Al1 Mo1 Ni1 Ti1 (Cmm2) by EAM (force field) -> unit cell volume (Z = 6) 371.6 Å³
Ba4Cd3Mn2As6 (Cmcm) by GGA-PBE -> unit cell volume (60 atoms) 1670 Å³
Sr4PbTe5 (I4/mmm) by GGA-PBEsol -> unit cell volume 711.3 Å³, number of formula units Z 2
La4Sb3 (I-43d) by GGA-PBEsol -> unit cell volume (Z = 4) 875.6 Å³, volume per atom 31.27 Å³
Ge2 Pb1 Te3 (P-3m1) by PET-MAD-S 1.6 (machine-learned potential) -> unit cell volume 176.4 Å³, number of formula units Z 1
CsCl-type LiAg (Pm-3m) by RPBE -> unit cell volume 33.90 Å³, number of formula units Z 1, volume per atom 16.95 Å³
BaSn (P63/mmc) by vdW-DF-C09 -> unit cell volume 166.3 Å³, number of formula units Z 2, volume per atom 41.56 Å³
Al1 Se6 Zr2 (P3m1) by r2SCAN+rVV10 -> unit cell volume (54 atoms) 1340 Å³